Computed values

Compound; Space group; Method; Result
AlSiP3; Pnma; r2SCAN+rVV10; cell volume (Z = 4) 368.2 Å³
CSi7; P-4m2; DFT-PBEsol; "volume of the conventional unit cell 138.1 Å³; number of atoms in the cell 8"
RbGdTe2; R-3m; PET-OMat-S (machine-learned potential); unit cell volume (hexagonal axes, 12 atoms) 468.1 Å³
Ti4CuO2; P63/mmc; DFT-r2SCAN; cell volume (14 atoms) 171.2 Å³
Nd2BiO2; I4/mmm; DFT-PBEsol; "unit cell volume 218.3 Å³; number of formula units Z 2"
Ni7PdCu2Ag2; P1; EAM (force field); unit-cell volume (12 atoms) 152.7 Å³
SnSTe; P-3m1; optB88-vdW; "unit-cell volume 177.4 Å³; number of atoms in the cell 6"
In3GaSb4; I-42m; DFT-HSE06; "unit cell volume 535.1 Å³; number of formula units Z 2"